First-principles data

Calculations on PF3·H2O [P21] with r2SCAN+rVV10 yield a volume of the unit cell of 168.3 Å³, a number of formula units Z of 2 and a volume per atom of 12.02 Å³.

Calculations on Rb2CuBr3Cl [Amm2] with DFT-HSE06 (remark: not the ground state) yield a unit cell volume of 529.5 Å³, a number of atoms in the cell of 14 and a volume per atom of 37.82 Å³.

Calculations on Ti2Br5F [Amm2] with DFT (LDA) (remark: doubtful: this method may have relaxed the cell to another structure than the given one) yield a unit cell volume of 398.2 Å³, a number of atoms in the cell of 16 and a volume per atom of 24.89 Å³.

Calculations on K2Li2ZrSe4 [C2/m] with PET-OMat-S (machine-learned potential) yield a unit cell volume of 449.0 Å³ and a number of formula units Z of 2.

Calculations on MnCoGe [Pnma] with DFT-PBEsol yield a unit cell volume of 148.2 Å³, a number of formula units Z of 4 and a volume per atom of 12.35 Å³.

With DFT-r2SCAN, we obtain for GeSi5N8 [Pm] a unit-cell volume (14 atoms) of 149.8 Å³.

Calculations on Ta3W2C5 [Immm] with DFT-PBEsol yield a unit-cell volume of 213.0 Å³ and a number of formula units Z of 2.

With MACE-MPA-0 (machine-learned potential), we obtain for H2TaNbO6 [R3] a volume of the unit cell (hexagonal axes) of 278.8 Å³ and a number of formula units Z of 3.

Calculations on Bi2Te3 [R-3m] with PBE+D3(BJ) yield a volume of the unit cell (hexagonal axes, 15 atoms) of 504.7 Å³.

Calculations on GeSn3Si2N8 [Pm] with DFT-PBEsol yield a unit-cell volume of 191.5 Å³ and a number of formula units Z of 1.

Calculations on Zr2TiSi2 [P4/mbm] with SG4 yield a volume of the conventional unit cell (10 atoms) of 172.7 Å³ and a volume per atom of 17.27 Å³.

With DFT-r2SCAN, we obtain for CsLiNpO3 [Cmcm] a conventional cell volume of 418.8 Å³ and a number of formula units Z of 4.

With DFT-r2SCAN, we obtain for Mg2TiO3 [P-3m1] a cell volume V of 57.00 Å³, a number of atoms in the cell of 6 and a volume per atom of 9.500 Å³.

Calculations on NaZn4AuSc2O8 [R-3m] with DFT-PBEsol yield a unit cell volume (hexagonal axes, 48 atoms) of 584.2 Å³ and a volume per atom of 12.17 Å³.

Calculations on Sr2La4As3N2 [I4/mmm] with r2SCAN+rVV10 yield a conventional cell volume (Z = 2) of 588.3 Å³.

With DFT-r2SCAN, we obtain for RuZn3 [I4/mmm] a unit cell volume (Z = 4) of 216.2 Å³ and a volume per atom of 13.51 Å³.